Simulation summary

With r2SCANh, we obtain for Mo3Sb7 in Im-3m a V/N of 22.0 Å³ per atom. Calculations on a (110) slab of monoclinic Zr2Lu2O7 in C2/m, monoclinic with r2SCAN+rVV10 yield a γ_surf of 1.46 J/m2. With r²SCAN, we obtain for monoclinic Ge2Ta2O12S in Cc, monoclinic a V_zz(S) of -2.04 ×10²¹ V/m², an electric field gradient asymmetry η at the sulfur nucleus of 0.57, a S NQCC (absolute value) of 3.43 MHz and a position of the highest-frequency peak in the sulfur NQR spectrum of 1.81 MHz. Calculations on tetragonal Pt3Mo in I4/mmm, tetragonal with WC yield a density of electronic states g(E) within roughly 0.2 eV on either side of the Fermi level of 0.773 states/eV per atom and a mean Fermi velocity ⟨v_F⟩ of 4.311 10⁵ m/s.